r²SCAN gives Na2ErWO4(PO4) in #73 a mean Bader charge (Na) of 0.91 e, a mean Bader charge (Er) of 2.29 e, a mean Bader charge (W) of 2.94 e, a mean Bader charge (P) of 3.88 e and a mean Bader charge (O) of -1.37 e.
r²SCAN predicts that RuCuGa2 in #123 has a volume of 13 Å³ per atom.